## Nb3Mo3Si2 in #155
DFT-PBEsol results
unit-cell volume (hexagonal axes): 365.2 Å³
number of formula units Z: 3

## La8Pt2Se2TeS3 in #12
DFT-PBEsol results
cell volume V: 859.1 Å³
number of formula units Z: 2

## Nd3Ga3Ge2O10S3 in #190
SCAN results
unit cell volume: 642.2 Å³
number of atoms in the cell: 42

## α-divanadium pentoxide
DFT (r2SCAN) results
volume of the unit cell (Z = 2): 175.7 Å³

## SrRh2Ge2 in #139
PET-OMat-S (machine-learned potential) results
unit cell volume (Z = 2): 195.8 Å³

## LaY in #187
SCAN results
unit cell volume: 70.48 Å³
number of atoms in the cell: 2
volume per atom: 35.24 Å³

## CdSn5Te2S4 in #12
DFT-PBEsol results
conventional cell volume: 613.4 Å³
number of formula units Z: 2
volume per atom: 25.56 Å³

## La2NiZnI in P-6m2
r2SCAN+rVV10 results
conventional cell volume (5 atoms): 136.8 Å³

## HfAlS in #129
PET-OMAD-S (machine-learned potential) results
unit cell volume: 103.7 Å³
number of formula units Z: 2

## ScClF2 in P4/mmm
HSE06+D3 results
volume of the conventional unit cell (16 atoms): 346.9 Å³

## Te2Se in #186
r2SCAN+rVV10 results
conventional cell volume: 182.8 Å³
number of atoms in the cell: 6
volume per atom: 30.46 Å³

## Sr2Ag2NiO2Se2 in #139
r2SCAN+rVV10 results
unit cell volume (18 atoms): 319.7 Å³

## manganese(II) orthogermanate in #55
hybrid DFT (HSE06) results
remark: not the ground state
unit cell volume (Z = 2): 144.5 Å³

## WMoMn2P4 in P-6m2
DFT (r2SCAN) results
cell volume V (8 atoms): 111.6 Å³
volume per atom: 13.95 Å³

## TlYBeBr7 in P-3
r2SCAN+rVV10 results
unit cell volume (Z = 2): 604.0 Å³

## Hf2ZrS2Se4 in C2/m
rVV10 results
unit-cell volume: 448.7 Å³
number of formula units Z: 2

## Bi2GeTeO8 in #2
DFT (r2SCAN) results
unit-cell volume: 147.2 Å³
number of atoms in the cell: 12

## MgZn5O6 in #156
DFT-PBE results
unit cell volume (12 atoms): 147.7 Å³

## Hf6AlGa2N3 in #12
PET-MAD-S 1.6 (machine-learned potential) results
unit-cell volume: 373.3 Å³
number of formula units Z: 2

## antimony sesquioxide in #14
DFT (r2SCAN) results
unit cell volume (20 atoms): 378.8 Å³
volume per atom: 18.94 Å³

## GdO2 in C2/m
DFT-PBEsol results
unit-cell volume (12 atoms): 157.8 Å³

## β-trimagnesium diarsenide in #164
DFT-PBEsol results
cell volume: 105.1 Å³
number of formula units Z: 1
volume per atom: 21.02 Å³

## LiMgHgCd in #216
DFT (r2SCAN) results
conventional cell volume: 307.2 Å³
number of atoms in the cell: 16

## NaCl-type sodium iodide
DFT-PBE results
cell volume V: 278.6 Å³
number of formula units Z: 4

## Ba2Mg2SiAs4 in #72
DFT (r2SCAN) results
unit cell volume (36 atoms): 961.6 Å³

## PbGe4SeTe4 in I4/mmm
hybrid DFT (HSE06) results
volume of the conventional unit cell: 543.8 Å³
number of formula units Z: 2

## elemental selenium in #5
PBEsol+D3(BJ) results
remark: doubtful: it relaxed to a cell whose proportions differ from the given one's by over 8%
volume of the conventional unit cell (6 atoms): 134.1 Å³
volume per atom: 22.36 Å³

## FeGaAs2 in I-42d
DFT (r2SCAN) results
unit cell volume: 353.8 Å³
number of atoms in the cell: 16

## Cs3NaU3S8 in #166
r2SCAN+rVV10 results
unit cell volume (hexagonal axes, Z = 3): 1382 Å³

## NbOF in P21/c
DFT (r2SCAN) results
volume of the conventional unit cell (Z = 4): 155.2 Å³

## Sr4CuAuSb2 in #123
PBEsol+D3(BJ) results
unit cell volume: 220.2 Å³
number of formula units Z: 1
volume per atom: 27.53 Å³

## ScGaN2 in #166
DFT-PBEsol results
conventional cell volume (hexagonal axes): 123.2 Å³
number of formula units Z: 3